Computed values

* CoFe2Si (cobalt iron silicide) (Fm-3m, no. 225): PBEsol+DMFT largest screened d-shell local moment in the paramagnetic phase 0.975 μB, maximum short-time (τ = 0) d-shell moment 1.868 μB, mass enhancement m*/m 2.509
* RhMnNi2Se8 (rhodium manganese nickel selenide) (C2/m, no. 12), at 4 GPa: PBEsol+DMFT (remark: not the ground state) largest screened d-shell local moment in the paramagnetic phase 3.089 μB, maximum short-time (τ = 0) d-shell moment 3.345 μB
* Sr2PtCoSi2 (strontium platinum cobalt silicide) (P-4m2, no. 115): PBEsol+DMFT largest screened d-shell local moment in the paramagnetic phase 0.224 μB, maximum short-time (τ = 0) d-shell moment 1.387 μB, mass enhancement m*/m 1.185
* YRuIrSi2 (I-4m2): PBEsol+DMFT largest screened d-shell local moment in the paramagnetic phase 0.054 μB, maximum short-time (τ = 0) d-shell moment 1.410 μB, mass enhancement m*/m 1.036